Computed values

Ba2Rh2Ga (space group R-3m) by DFT (PBEsol) -> unit cell volume (hexagonal axes) 475.4 Å³, number of formula units Z 3